formula & symmetry & functional & result \\
\hline
Au2Al & Pnnm & DFT-r2SCAN & distance between the nearest gold and aluminum atoms 2.65 Å \\
hexagonal Au5Sb & P-62m, no. 189 & DFT-r2SCAN & nearest-neighbour spacing d(Au–Au) 2.91 Å; distance between the nearest gold and antimony atoms 2.97 Å \\
monoclinic AlNaO3Rb2 & C2/m, no. 12 & DFT-r2SCAN & distance between the nearest aluminum and oxygen atoms 1.74 Å; distance between the nearest sodium and oxygen atoms 2.48 Å; distance between the nearest rubidium and oxygen atoms 2.74 Å \\
orthorhombic Al5MnPd6 & Cmmm, no. 65 & DFT-r2SCAN & distance between the nearest palladium and aluminum atoms 2.61 Å; distance between the nearest manganese and palladium atoms 2.68 Å \\
orthorhombic S4Sn2Sr & Pnma, no. 62 & r2SCAN+rVV10 & distance between the nearest tin and sulfur atoms 2.38 Å; distance between the nearest strontium and sulfur atoms 2.93 Å \\
orthorhombic BaTe3 & Pmma, no. 51 & r2SCAN+rVV10 & nearest-neighbour spacing d(Te–Te) 3.00 Å; distance between the nearest barium and tellurium atoms 3.55 Å \\
orthorhombic CoIrZr & Imma, no. 74 & DFT-r2SCAN & nearest-neighbour spacing d(Co–Co) 2.45 Å; distance between the nearest cobalt and iridium atoms 2.54 Å; distance between the nearest zirconium and cobalt atoms 2.90 Å \\
hexagonal In4Pd2Y3 & P-6, no. 174 & DFT-r2SCAN & distance between the nearest palladium and indium atoms 2.78 Å; distance between the nearest yttrium and palladium atoms 2.96 Å; nearest-neighbour spacing d(In–In) 2.97 Å \\
YCoRu & Imma & DFT-r2SCAN & distance between the nearest cobalt and ruthenium atoms 2.59 Å; distance between the nearest yttrium and ruthenium atoms 2.96 Å \\
Zr3O3N2 & Cm & DFT-r2SCAN & distance between the nearest zirconium and nitrogen atoms 2.04 Å; distance between the nearest zirconium and oxygen atoms 2.04 Å \\
triclinic C8H18Cl4Si2 & P-1, no. 2 & r2SCAN+rVV10 & distance between the nearest carbon and hydrogen atoms 1.09 Å; nearest-neighbour spacing d(C–C) 1.53 Å; distance between the nearest silicon and carbon atoms 1.88 Å; distance between the nearest silicon and chlorine atoms 2.07 Å \\
trigonal S & P3_121, no. 152 & r2SCAN+rVV10 & nearest-neighbour spacing d(S–S) 2.07 Å \\